Calculated properties

Formula, Space group, Functional, Remark, Magnetic moment [μB per formula unit]
ZrScP, Pnma, DFT (r2SCAN), the magnetic order is undecided, 0.14
Ca15CuS16, I4/mmm, DFT (r2SCAN), -, 0.00
TiZr2Se4, C2/m, DFT (r2SCAN), -, 0.00
Al4NiCo2Ir, Pmm2, DFT (LDA), -, 0.00
Nb7RuHfCuO21, P1, DFT (r2SCAN), -, 0.00
ReAg2Cl6, R-3, HSE06+D3, -, 0.00
LiZrGa, P4/nmm, DFT (r2SCAN), -, 0.00
Rh5LaAs3, Cmcm, DFT (r2SCAN), -, 0.00
olivine-type Ca2SiSe4, -, DFT (r2SCAN), -, 0.00
SnIn2Ba2N4, R-3m, DFT (r2SCAN), -, 0.00
NbGa3Ra3Si2O14, P321, DFT (r2SCAN), -, 0.00
Mg4Ta2O9, P21/c, hybrid DFT (HSE06), -, 0.00
ZnSrO2, P3_121, DFT (r2SCAN), -, 0.00
Sn3Ni4Sb9, Cm, DFT (r2SCAN), -, 0.00
LiMn4N4, I4/m, DFT (r2SCAN), -, 0.00
ZnEuSbF, P4/nmm, DFT (r2SCAN), other calculations of this phase find no net moment, 6.95
PrKTe4, P4/nbm, DFT (r2SCAN), 4f moments left out, 0.00
Mn6TbGe6, P6/mmm, DFT (r2SCAN), 4f moments left out, 0.00
Cu4PtNiCo2, P4mm, LDA (VWN), another spin order may be lower, 3.95
Ti4GeN3, P6_3/mmc, DFT-PBEsol, -, 0.00
VTiRb4F10, C2/m, N12, another spin order may be lower, 3.00
SnMn2O5, Cmcm, PBE+U, -, 0.00
Mo2GdTlO8, P-3m1, DFT (r2SCAN), -, 7.00
L12 Co3Ti, Pm-3m, DFT-PBE, -, 2.71